## W4B in #63
r2SCAN results
cell volume: 274.0 Å³
number of formula units Z: 4